Calculated properties

α-cristobalite BeF2 in P41212
functional: r2SCAN
rms displacement of Be along c at 298 K: 0.123 angstrom
rms thermal displacement of Be atoms normal to the c axis at 298 K: 0.119 angstrom
rms displacement of F along c at 298 K: 0.149 angstrom
rms thermal displacement of F atoms normal to the c axis at 298 K: 0.161 angstrom

MgNi2O3 in #164, at a temperature of 300 K
functional: r2SCAN+U
third-order force as a percentage of the second-order force for classical thermal displacements: 17
four-phonon percentage of the total scattering rate of heat-carrying phonons: 5
Wigner coherence term as a percentage of total κL: 2

Hf2ZrPd4Si4 in #71
functional: r2SCAN
Hf 5d projected DOS at the Fermi level (states/eV per Hf atom): 0.26
Zr 4d projected DOS at the Fermi level (states/eV per Zr atom): 0.25
Pd 4d projected DOS at the Fermi level (states/eV per Pd atom): 0.10
Si 3p projected DOS at the Fermi level (states/eV per Si atom): 0.10

LuCmTe3 in #63
functional: r2SCAN+rVV10
minimum Lu–Te interatomic distance: 2.93 angstrom
shortest Cm–Te bond length: 3.10 angstrom

Ba2BiAlS5 in Pnma
functional: r2SCAN+rVV10
Bi quadrupolar coupling magnitude: 470 MHz
highest Bi NQR frequency: 77.2 MHz
EFG Vzz (Al): -1.43 ×10²¹ V/m²
asymmetry parameter η of the Al EFG tensor: 0.96
Al quadrupolar coupling magnitude: 5.08 MHz
highest Al NQR frequency: 1.35 MHz

Mg3Rh3Sb in R-3m
functional: r2SCAN
CIELAB lightness: 82
a* coordinate in CIELAB color space: -5
CIELAB yellow-blue coordinate b*: 5
C*: 8

Y4NiAu3 in #25
functional: r2SCAN
minimum Ni–Au interatomic distance: 2.83 angstrom
minimum Y–Ni interatomic distance: 2.87 angstrom
minimum Y–Au interatomic distance: 2.94 angstrom

ZrS3 in #63, H_{i}
functional: r2SCAN+rVV10 with HSE06 band edges
remark: further charges may be stable
zero-phonon line for hole capture in charge state -1: 0.95 eV
Franck–Condon shift for hole capture at charge -1: 0.47 eV
classical NMP hole-capture barrier (initial charge state -1): 0.12 eV
emission maximum assuming radiative hole capture by a center of charge -1: 0.48 eV

Sr2CrSnO6 in C2/m
functional: HSE06
computed VBM–CBM gap: 2.06 eV

VP2S6 in #1
functional: r2SCAN+rVV10
volume per atom: 21.2 Å³/atom

SrMg(CO3)2 in R-3
functional: r2SCAN
electron Fröhlich coupling constant: 6.29
hole Fröhlich coupling constant: 11.9
effective longitudinal optical phonon frequency: 48 meV

HfCo2Au in P4/mmm
functional: r2SCAN
ε2 at 3 eV excluding the intraband (Drude) term: 30
ε2 at 5 eV excluding the intraband (Drude) term: 6.4

Ba2BiTaO6 in C2/m
functional: r2SCAN
density: 8.01 g/cm3
formation energy with respect to competing phases: 10 meV/atom
atomization energy per atom: 5.91 eV per atom

Au3Sn6BiSb2 in #12
functional: r2SCAN
lowest optical phonon frequency at Γ (imaginary shown as negative): 40.98 1/cm

MgGa2SnAs4 in #121
functional: PBEsol
formation enthalpy: -0.27 eV per atom

NbFe3Ga2 in #164
functional: PBEsol
lattice parameter along the a axis: 4.110 angstrom
cell parameter along the c axis: 10.03 angstrom
density: 9.052 g/cm3
average nearest-neighbor distance: 2.480 angstrom
shortest interatomic contact: 2.460 angstrom